Calculated properties

With PBEsol, we obtain for tetragonal Cd2 Ge2 O7 Zn1 (P-42_1m, #113) (remark: doubtful) a hole mass (harmonic mean over directions) of 3.426 m_e. With r2SCAN+rVV10, we obtain for monoclinic Br1 Ga1 Hg2 (P2_1/m, #11) a nearest neighbours (Ga–Br) of 2.81 Å and a nearest neighbours (Hg–Hg) of 3.07 Å. With mBEEF, we obtain for cubic perovskite PbVO3 a density of states within about 0.2 eV of the Fermi level of 0.317 states/eV per atom, a spin polarisation near the Fermi level of 100 % and a largest spin moment on one atom of 1.127 μB. Calculations on cubic Au1 Co4 Ta1 (F-43m, #216) with r2SCAN yield a states at the Fermi level per eV per atom of its element (Ta 5d) of 0.34, a states at the Fermi level per eV per atom of its element (Co 3d) of 1.24 and a states at the Fermi level per eV per atom of its element (Au 5d) of 0.12.